formula & space group & theory & result \\
\hline
B1 La1 Ni3 & Imma & r²SCAN & hyperbolic bandwidth 0.00 eV; avg. Im ε$_{inter}$ for λ from 800 to 2500 nm 44 \\
Ba2 Fe4 O11 Sm2 & Cmmm & r²SCAN+U & Ba 5p electron count per atom (filled states) 5.9; barium 5p band centre (filled states only, valence band top at zero) -11.38 eV; Sm 5d electron count per atom (filled states) 1.2; samarium 5d band centre (filled states only, valence band top at zero) -3.06 eV; Fe 3d electron count per atom (filled states) 5.7; iron 3d band centre (filled states only, valence band top at zero) -5.51 eV \\